Computed values

| crystal | symmetry | theory | unit cell volume [Å³] | number of atoms in the cell |
|---|---|---|---|---|
| RbCuMgSe2 | No. 119 | HSE | 253.3 | 10 |